C9H11N3O4 (P21) | r2SCAN+rVV10 | ⟨V_Bader⟩(C): 8.5 Å^3 | ⟨V_Bader⟩(H): 4.1 Å^3 | ⟨V_Bader⟩(O): 17.2 Å^3 | ⟨V_Bader⟩(N): 14.5 Å^3
TiNbMo6 (#38) | r2SCAN meta-GGA | ⟨V_Bader⟩(Ti): 10.0 Å^3 | ⟨V_Bader⟩(Nb): 14.6 Å^3 | ⟨V_Bader⟩(Mo): 17.1 Å^3
Rb5Te3 (#87) | r2SCAN+rVV10 | ⟨V_Bader⟩(Rb): 30.8 Å^3 | ⟨V_Bader⟩(Te): 60.0 Å^3
CaAu2GeS4 (#23) | r2SCAN+rVV10 | ⟨V_Bader⟩(Ca): 14.9 Å^3 | ⟨V_Bader⟩(Au): 25.8 Å^3 | ⟨V_Bader⟩(Ge): 12.7 Å^3 | ⟨V_Bader⟩(S): 26.2 Å^3